According to r2SCAN with HSE06's shift, GeAsSbTe glass (atomic ratio Ge:As:Sb:Te = 5:13:28:54) (remark: a learned potential made the glass; this method failed a lab check: Tauc gap, between like materials) has a computed Tauc gap of 0.629 eV.

According to r2SCAN, the Ti5Ge4(101) surface [Pnma, No. 62] has a surface energy γ of 1.70 J/m².

At the r2SCAN+D3(BJ) level, AlGaBAs3 [P3m1, No. 156] shows an E_form of -0.18 eV atom⁻¹.

According to r2SCAN+DMFT at 600 K, paramagnetic, NaNi4O8 [Cmcm] has a largest unscreened (instantaneous) local moment along one axis within DMFT of 1.30 μB and a max. long-lived local moment mz (DMFT, PM phase) of 0.89 μB.

According to r2SCAN, Ga2Co3Nb [P4/mmm, No. 123] has a magnetic moment of 0.00 Bohr magnetons per atom.

According to r2SCAN, MoYbO4Cl [P-1, No. 2] has an effective electron mass at 5° to the [011] direction of 30 m₀ and an effective electron mass at 12° to the [01−1] direction of 49 m₀.

According to r2SCAN+SOC, KBC4N4 [I41/a, No. 88] has a SOC-induced valence-band spin splitting of 0.00 meV, a spin-splitting parameter α of the valence band of 0.00 eV Å, a conduction-electron spin splitting of 0.00 meV and a conduction-band spin-splitting constant α of 0.00 eV Å.

At the r2SCAN+U level, NiCuTeO6 [P42nm, No. 102] shows a distance to the convex hull of 66 meV/atom, a ρ_calc of 6.27 g/cc and a formation energy with SOC of -0.935 eV atom⁻¹.

According to r2SCAN+rVV10, cubic nickel monoaluminide (110) grown on tetragonal thorium oxytelluride (001) (remark: this method failed a lab check: work of separation) has a work of separation (WoS) of 0.569 J/m².

At the PBEsol level, Li2ZnSc2Se4S [Cm] (remark: doubtful) shows a directionally averaged hole effective mass (harmonic mean) of 1.056 m₀.

According to r2SCAN, Pt2Si on BeTe(001) has an interfacial energy per unit area (γ_int) of 0.80 J/m².

According to r2SCAN, chalcopyrite AgInSe2 [I-42d] has a wavenumber of the lowest-lying optical phonon at the Brillouin zone centre (negative if imaginary) of 24.24 cm^-1.

According to r2SCAN+rVV10, Mo5Ta [C2/m, No. 12] has a ρ_calc of 11.53 g/cc, an energy relative to competing phases of 4 meV/atom, an energy of cohesion of 6.49 eV atom⁻¹ and a density of states at the Fermi energy of 0.47 per eV per atom.

According to r2SCAN+rVV10, SrRbSbS4 [P21/m, No. 11] has a Sr NQCC (absolute value) of 26.5 MHz, a highest nuclear quadrupole resonance frequency of strontium of 4.12 MHz, a main component Vzz of the EFG tensor at Sb of -2.41 ×10²¹ V/m², a ηQ(Sb) of 0.38, a Sb NQCC (absolute value) of 31.7 MHz and a highest nuclear quadrupole resonance frequency of antimony of 9.26 MHz.

According to vdW-DF-cx, InNbTa2 [P4/mmm, No. 123] has an E_form of 0.03 eV atom⁻¹.

According to r2SCAN, PdRu2La6 [C2/m, No. 12] has a 5d-projected local density of states at the Fermi level per eV per lanthanum atom of 1.04, a 4f-projected local density of states at the Fermi level per eV per lanthanum atom of 0.085, a 4d-projected local density of states at the Fermi level per eV per ruthenium atom of 0.22 and a 4d-projected local density of states at the Fermi level per eV per palladium atom of 0.061.

At the r2SCAN+rVV10 level, copper indium selenide [P3m1, No. 156] shows a F_vib including zero-point energy at 50 K of 23 meV/atom, a F_vib including zero-point energy at 100 K of 17 meV/atom, a F_vib including zero-point energy at 298 K of -46 meV/atom, a F_vib including zero-point energy at 600 K of -203 meV/atom and a F_vib including zero-point energy at 1000 K of -472 meV/atom.

According to r2SCAN+rVV10, BeS [P-3m1] has a CBM effective mass of 0.53 m₀.

According to r2SCAN+U, Mn2MoO6 [P2/c] has a ρ_calc of 4.87 g/cc and an energy relative to competing phases of 19 meV/atom.

At the r2SCAN level, WUC2 [Pnma, No. 62] shows an avg. Bader charge (U) of 1.89 e, an avg. Bader charge (W) of 1.39 e and an avg. Bader charge (C) of -1.64 e.

At the r2SCAN level, a Si_i center in Ni7CoSi8 [P-1, No. 2] (remark: with one Ni atom pushed out of its site, with the framework broken) shows an interstitial silicon binding energy of -2.48 eV.

At the r2SCAN level, AgMg2Ge2 [P4/mbm, No. 127] shows a resistivity–mean free path product along the worst axis of 21.3 ×10⁻¹⁶ Ω m².

At the r2SCAN and r2SCAN+rVV10 level, CH3LiO3 [Pna21] (remark: signs depend on the cell's orientation) shows an electrooptic constant r13 of -1.70 pm/V, an electrooptic constant r42 of -1.67 pm/V, an electrooptic constant r33 of 1.41 pm/V, an electrooptic constant r51 of -0.86 pm/V and an electrooptic constant r23 of -0.02 pm/V.

According to r2SCAN+SOC, free holes in AgBSe2 [I-42d, No. 122] has a Seebeck coefficient (1e+18 cm⁻³ doping, 600 K) of 727 μV K⁻¹, a Seebeck coefficient (1e+19 cm⁻³ doping, 600 K) of 530 μV K⁻¹, a Seebeck coefficient (1e+20 cm⁻³ doping, 600 K) of 337 μV K⁻¹ and a Seebeck coefficient (1e+21 cm⁻³ doping, 600 K) of 165 μV K⁻¹.

According to r2SCAN, Hf3SnO8 [P2] has a max. EO coefficient rij of 1.49 pm/V, a largest EO figure of merit n³r of 12.7 pm/V and a max. EO figure of merit n³r/εr (εr parallel to the field) of 0.77 pm/V.

According to r2SCAN+SOC, free holes in Mg5CaSe6 [C2/m, No. 12] has a peak τ-scaled power factor σS²/τ at 300 K of 7.7 ×10¹⁰ W/(m K² s), a peak τ-scaled power factor σS²/τ at 600 K of 22 ×10¹⁰ W/(m K² s) and a peak τ-scaled power factor σS²/τ at 900 K of 40 ×10¹⁰ W/(m K² s).

At the r2SCAN+U+rVV10 shifted to the HSE06 gap level, FeNF2 [C2/m, No. 12] shows an optical absorption edge at 1 μm⁻¹ (direct transitions only) of 4.85 eV, a computed absorption onset relative to the band gap of 0.82 eV, an optical absorption edge at 10 μm⁻¹ (direct transitions only) of 8.29 eV, an α_dir(589 nm) of 0.00 per μm and an ideal solar cell efficiency for a 0.5 μm thick absorber with direct absorption only of 0.0 %.

At the r2SCAN+rVV10 level, Ga2InBr8 [C2/m, No. 12] shows a volume per atom of 32.5 A^3/atom.

At the r2SCAN level, magnesium metagermanate ilmenite shows a B0 of 188 GPa. As measured, it has a bulk modulus of 195 GPa (ilmenite, diamond-anvil powder XRD).

At the PET-OMAD-S (machine-learned potential) level, VMo [P4/mmm] (3 + 3 superlattice) shows a Hill shear modulus of 54.75 GPa, a VRH Young's modulus of 151.3 GPa, a Poisson's ratio (Hill) of 0.382, a longitudinal acoustic velocity (polycrystalline average) of 5.760 km/s, a transverse elastic wave velocity in the polycrystal of 2.520 km/s and a Debye temperature derived from elastic moduli of 350.3 K.

At the rVV10 level, C6H9N3Te2 [P21, No. 4] (remark: without LO-TO splitting) shows a highest-frequency Γ mode without LO–TO splitting of 3181 cm^-1.

At the r2SCAN level, Ag2InBTe4 [I-4] shows a volume per atom of 29.1 A^3/atom.